First-principles data

[HSE06] AuAs3O6 (P2/m): calculated smallest valence-to-conduction band gap at the same k-point = 2.019 eV
[TM] KInS2 (C2) (remark: doubtful: it includes the strain energy of another functional's geometry): enthalpy of formation = -0.9 eV atom⁻¹
[r²SCAN] B1 Mg1 O3 Rb1 (P213, cubic), at 300 K: cutoff frequency for 50% of the phonon heat transport in 100 nm grains = 51 1/cm, cutoff frequency for 90% of the phonon heat transport in 100 nm grains = 181 1/cm
[PBEsol+DMFT] vanadium ditelluride (VTe2) (P63mc, hexagonal): largest long-lived d-shell local moment in the paramagnetic state = 1.046 μB, maximum instantaneous local moment of a d shell = 2.145 μB, quasiparticle mass enhancement 1/Z = 2.010
[r²SCAN] Cr3 Mo1 Rh4 (I4/mmm, tetragonal): enthalpy of formation = -0.1 eV atom⁻¹
[rVV10] B2 Nb1 V1 (P-1, triclinic): near-Fermi-level density of states (DOS, window half-width ≈ 0.4 eV) = 0.311 states/eV per atom
[HSE06 with spin–orbit coupling] barium gallate (BaGa2O4) (Ama2, orthorhombic), negative charge carriers (e⁻): S (300 K, doping 1e+18 cm⁻³) = -372 uV/K, S (300 K, doping 1e+19 cm⁻³) = -184 uV/K, S (300 K, doping 1e+20 cm⁻³) = -54 uV/K
[r2SCAN with spin–orbit coupling] Cu6 S8 Ta1 V1 (P-4m2, tetragonal), hole carriers (remark: The undoped crystal's own electrons and holes change the coefficient by 10 μV/K or more up to 10¹⁸ per cm³ at 900 K, and the second set's often at heavier doping and lower temperature too. Those values hang on the gap, and on giving electrons and holes the same relaxation time. r2SCAN usually makes a gap too narrow. HSE06 gives these bands a gap of 2.14 eV): S (900 K, doping 1e+18 cm⁻³) = 728 uV/K, S (900 K, doping 1e+19 cm⁻³) = 542 uV/K, S (900 K, doping 1e+20 cm⁻³) = 346 uV/K, S (900 K, doping 1e+21 cm⁻³) = 156 uV/K
[r²SCAN] Sn3 Y5 (P63/mcm, hexagonal): calculated band-gap energy = 0.0 eV
[HSE06] Br2 Ni1 S6 (P-1, triclinic): calculated band-gap energy = 2.2 eV
[r2SCAN+rVV10] Sc1 Te6 Tl3 Y2 (C2/m, monoclinic): hole effective mass at 2° from the normal to the ab plane = 0.15 mₑ, hole effective mass perpendicular to that direction = 0.27 mₑ
[r2SCAN+U] Ni1 O6 Ti1 Y2 (P21/c, monoclinic): elastic constant C11 = 301 GPa, elastic constant C12 = 144 GPa, elastic constant C13 = 121 GPa, elastic constant C22 = 321 GPa, elastic constant C23 = 140 GPa, elastic constant C33 = 280 GPa
[r2SCAN+rVV10 with HSE06 band edges] Fd-3m Si(110) on Cmc21 ZrGeTe4(010): hole barrier from Si into ZrGeTe4 = -0.22 eV, electron barrier from ZrGeTe4 into Si = 0.26 eV
[r2SCAN+rVV10] tellurium dioxide (TeO2) (Pmc21, orthorhombic): D_calc = 5.87 g cm⁻³ [lab value: TeO2 (phase not stated): density = 5.89 g/cm³ (given as specific gravity)]
[DD-r2SCANH with spin-orbit coupling] mercuric oxide (HgO) (P3221, trigonal): lowest direct band-to-band transition energy minus band gap in DD-r2SCANH = 0.20 eV
[r²SCAN] Am2 Ce1 N3 (Immm, orthorhombic): magnetic polarization J = 1.58 T, degree of spin polarisation at the Fermi energy = 94 %